{"compound": "CoC5H5O4NS·3H2O", "space_group": "P21", "method": "r2SCAN+rVV10", "volume of the conventional unit cell (Z = 2) [Å³]": 463.8, "volume per atom [Å³]": 8.920}
{"compound": "PtAgCuAl", "space_group": "Pmmm", "method": "PET-MAD-S 1.6 (machine-learned potential)", "volume of the conventional unit cell [Å³]": 57.73, "number of formula units Z": 1}
{"compound": "CaSb2VO6", "space_group": "R3", "method": "PBE+U", "volume of the conventional unit cell (hexagonal axes) [Å³]": 459.0, "number of formula units Z": 3}
{"compound": "BaPt₂Al₂", "space_group": "I4/mmm", "method": "r²SCAN", "volume of the conventional unit cell [Å³]": 216.9, "number of atoms in the cell": 10, "volume per atom [Å³]": 21.69}